Calculated properties

## Au3Bi2Sn in C2/m
PBEsol results
conventional cell volume: 281.6 Å³
number of formula units Z: 2
volume per atom: 23.47 Å³

## Hf6N in P-31m
r2SCAN results
unit cell volume: 137.1 Å³
number of formula units Z: 1

## CaY2HfSe6 in R3
r2SCAN results
volume of the conventional unit cell (hexagonal axes): 833.7 Å³
number of atoms in the cell: 30

## PtSSe in P2_1/m
PBE+D3(BJ) results
unit cell volume (6 atoms): 111.5 Å³

## chalcopyrite BeSiN2 in I-42d
PET-OMat-S (machine-learned potential) results
conventional cell volume (16 atoms): 135.9 Å³

## Al4PAsSb2 in Pmm2
MS1 results
cell volume: 205.2 Å³
number of formula units Z: 1

## AuReO4 in I-4
MACE-MPA-0 (machine-learned potential) results
remark: doubtful: it relaxed to a cell whose proportions differ from the given one's by over 8%
unit cell volume (12 atoms): 219.2 Å³

## MnZnO2 in P-6m2
PBEsol results
remark: not the ground state
unit cell volume (4 atoms): 47.70 Å³

## BiGa7Ti8F48 in P-1
r2SCAN+U results
unit cell volume (64 atoms): 821.1 Å³

## B2 PdCu in Pm-3m
MEAM (force field) results
conventional cell volume (Z = 1): 25.41 Å³

## HfZr2Fe4Co5 in P1
r2SCAN results
cell volume V (Z = 1): 164.4 Å³

## MoNi3 in P6_3/mmc
EAM (force field) results
unit cell volume: 95.22 Å³
number of atoms in the cell: 8

## TiSn3Se8 in P2/m
r2SCAN+D3(BJ) results
volume of the unit cell: 303.3 Å³
number of formula units Z: 1
volume per atom: 25.27 Å³

## Ti2Co3Al3 in P4mm
EAM (force field) results
unit cell volume (Z = 1): 117.7 Å³

## HfNbCN in P4/mmm
vdW-DF-cx results
conventional cell volume (4 atoms): 45.29 Å³
volume per atom: 11.32 Å³

## SrMgNi2 in Pmma
r2SCAN results
unit cell volume: 161.1 Å³
number of atoms in the cell: 8

## zinc sulphide (ZnS) in P4_2/mnm
r2SCAN results
unit cell volume (8 atoms): 164.2 Å³

## rock-salt YS in Fm-3m
r2SCAN+D3 results
unit cell volume: 166.2 Å³
number of formula units Z: 4

## SrTlSCl in R3m
LDA results
conventional cell volume (hexagonal axes): 340.2 Å³
number of formula units Z: 3

## LaAgZn2 in Fm-3m
rSCAN results
unit cell volume (16 atoms): 331.0 Å³

## Co2(SO4)(OH)4·H2O in C2/c
r2SCAN+rVV10 results
volume of the conventional unit cell (72 atoms): 666.7 Å³

## copper(I) oxide (Cu2O) in Fd-3m
r2SCAN+rVV10 results
cell volume V (24 atoms): 581.8 Å³

## MgTaRh2 in P4/mmm
HISS+SOC results
conventional cell volume (4 atoms): 63.31 Å³

## LaV6Sn6 in P6/mmm
r2SCAN results
unit-cell volume: 260.1 Å³
number of formula units Z: 1

## Ga3Al2P4Sb in R3m
TM results
remark: doubtful: the cell isn't fully relaxed
unit cell volume (hexagonal axes): 647.9 Å³
number of formula units Z: 3

## HfTaO4 in P4/nmm
CHGNet 0.3.0 (machine-learned potential) results
unit cell volume: 128.3 Å³
number of atoms in the cell: 12
volume per atom: 10.69 Å³

## RbNa2Sc3Te6 in Cm
PET-OMAD-S (machine-learned potential) results
unit cell volume (Z = 2): 724.3 Å³

## cesium manganese tribromide (CsMnBr3) in P6_3/mmc
r2SCAN+rVV10 results
unit-cell volume (10 atoms): 315.6 Å³

## MnPd in P4/mmm
SevenNet-0 (machine-learned potential) results
remark: not the ground state
cell volume V: 30.57 Å³
number of atoms in the cell: 2

## ZrW3Si4 in Pmm2
PBEsol results
unit-cell volume: 122.6 Å³
number of atoms in the cell: 8

## LaGaO in P4/nmm
HSE06 results
unit cell volume: 133.2 Å³
number of formula units Z: 2
volume per atom: 22.20 Å³

## CuMnTeO6 in P4_2nm
r2SCAN+U results
volume of the unit cell (18 atoms): 187.0 Å³